Calculations on a cubic NaBr(110)/tetragonal AgAlSe2(101) stack with r²SCAN+rVV10 yield a work of separation of 0.479 J/m², a shortest distance across of 2.40 Å and an interface dipole of -1.69 eV. Calculations on ordered BaGa0.25Al0.75 (space group Pmm2) with r2SCAN yield a resistivity times mean free path along worst axis of 57.9 ×10⁻¹⁶ Ω m² and a spin polarisation of current of -26 %.